Calculated properties

With r2SCAN meta-GGA, we obtain for orthorhombic Sr3Pd2Au2Ge4 (space group Immm, #71) a cell volume of 501.8 Å³ and a number of formula units Z of 2.
Calculations on Na2PtTe2 (space group Cmc21) with r2SCAN meta-GGA yield a unit cell volume (20 atoms) of 549.4 Å³.
With DFT (PBEsol), we obtain for Ca8Zn3CdSi4 (space group Pm-3m) a unit cell volume of 367.9 Å³ and a number of formula units Z of 1.
Calculations on tetragonal Hf2ZrTiO8 (space group I-4, #82) with CHGNet 0.3.0+D3(BJ) (machine-learned potential) yield a unit cell volume of 263.1 Å³ and a number of atoms in the cell of 24.
Calculations on monoclinic ZrTe3 (space group P21/m, #11) with r2SCAN+D3(BJ) yield a cell volume of 234.5 Å³ and a number of formula units Z of 2.
With DFT (PBEsol), we obtain for triclinic YAl2ScO6 (space group P1, #1) a cell volume (20 atoms) of 221.7 Å³ and a volume per atom of 11.08 Å³.
Calculations on tetragonal SrAl2S4 (space group I422, #97) with PET-OMat-S (machine-learned potential) yield a unit cell volume of 336.6 Å³, a number of formula units Z of 2 and a volume per atom of 24.04 Å³.
Calculations on orthorhombic Cd2HgZnTe3S (space group Pmm2, #25) with SevenNet-l3i5 (machine-learned potential) yield a cell volume V of 255.4 Å³ and a number of atoms in the cell of 8.
Calculations on trigonal SrPbCu2As2 (space group P-3m1, #164) with DFT (PBEsol) yield a cell volume V (Z = 1) of 127.2 Å³.
With r2SCAN meta-GGA, we obtain for WAlS4 (space group Pmmm) a unit cell volume (12 atoms) of 225.0 Å³.
With r2SCAN+rVV10, we obtain for orthorhombic Ba2LaSnS5 (space group Cmc21, #36) a unit cell volume of 1010 Å³, a number of atoms in the cell of 36 and a volume per atom of 28.06 Å³.
With optPBE-vdW, we obtain for monoclinic K3AsP2 (space group C2/c, #15) a cell volume (24 atoms) of 803.0 Å³.